Crystal; Space group; Case; Functional; Result
Ti2GeSi; Amm2; neutral Ge vacancy, Ge-rich; r²SCAN; unrelaxed formation energy E_f 2.72 eV
MoCr2MnAl2; P4mm; neutral Mn vacancy, Mn-rich; r²SCAN; "unrelaxed formation energy E_f 2.14 eV; change in total magnetization -1.6 Bohr magnetons"
Ba₃Ti₂O₇; Fmm2; neutral vacancy on the O sublattice, Wyckoff position 4a at (0, 0, 0.51), O-rich limit; r²SCAN; "unrelaxed formation energy E_f 6.50 eV; change in total magnetization 0.0 Bohr magnetons"
La₂RuAgN; P4/mmm; neutral vacancy on the N sublattice, nitrogen-rich environment; r²SCAN; "unrelaxed formation energy E_f 3.95 eV; change in total magnetization 0.0 Bohr magnetons"
CsMn(SCN)₃; P2₁/c; neutral vacancy on the S sublattice, lattice site 4e, (x, y, z) = (0.48, 0.62, 0.84), at the S-rich chemical potential; r²SCAN; "unrelaxed formation energy E_f 1.63 eV; change in total magnetization 0.0 Bohr magnetons"
tetragonal YPO₄; -; neutral vacancy on the O sublattice, oxygen-rich environment; r²SCAN; "unrelaxed formation energy E_f 5.67 eV; change in total magnetization 0.0 Bohr magnetons"
SmMgPt; P-62m; neutral vacancy on the Pt sublattice, 2d position, fractional coordinates 1/3, 2/3, 0.5, platinum-rich environment; r²SCAN; "unrelaxed formation energy E_f 3.23 eV; change in total magnetic moment excluding 4f moments 0.0 Bohr magnetons"
SrPdIn; Pnma; neutral vacancy on the Sr sublattice, strontium-rich environment; r²SCAN; "unrelaxed formation energy E_f 2.79 eV; change in total magnetization 0.0 Bohr magnetons"